Computed values

Crystal & Space group & Case & Theory & Remark & Result \\
\hline
SrCaZnP2 & Cmc21 & Sr on Ca's site, in the growth that favours it most & r2SCAN with HSE06 band edges & - & formation energy with Fermi level in mid gap -0.07 eV \\
Ir4Sb3AsSe4 & R3 & - & HSE06 hybrid DFT & doubtful: it includes the strain energy of another functional's geometry & energy of mixing from IrSbSe and IrAsSe in the P213 structure 22.20 meV/atom \\
CaNiO & P4$_2$/mmc, #131 & - & HSE06 hybrid DFT & without LO-TO splitting & top optical phonon 731 cm⁻¹ \\
Tl3BSe3 & P21/m & Be on B's site & HSE06 hybrid DFT & - & transition level above valence band (0/-1) 0.00 eV; transition level below conduction band (0/-1) 1.23 eV \\
ZnBe4SeTe4 & Imm2 & - & r2SCAN meta-GGA & - & volume 23 Å³ per atom \\
CuAu-ordered Ga2PAs & P-4m2 & +1% biaxial strain in the (001) plane & GGA-PBEsol & doubtful & long-wavelength refractive index (mean over directions) 3.531 \\
Na$_3$Ce$_2$VSe$_6$ & C2/m, #12 & - & r2SCAN+rVV10 & - & energy of formation -1.6 eV per atom \\
Li$_2$AuPS$_4$ & I$\bar{4}$, #82 & - & r2SCAN meta-GGA & - & mean electron mass 1.40 electron masses \\
ScSeH & P$\bar{6}$m2, #187 & - & PBE0 & - & lowest optical phonon at the zone centre (negative if imaginary) 233.8 cm⁻¹ \\
ZrPd$_2$Pt$_5$ & I4/mmm, #139 & - & r2SCAN meta-GGA & - & bulk modulus 224 GPa \\
petedunnite (CaZnSi2O6) & C2/c & Zn vacancy & HSE06 hybrid DFT & further charges may be stable & transition level above valence band (0/-2) 1.47 eV; transition level below conduction band (0/-2) 4.70 eV \\
HgZn$_2$S$_2$Se & R3m, #160 & (11$\bar{2}$0) slab, t$_{film}$ = 7.9 Å & HISS & - & calculated band gap 2.7 eV \\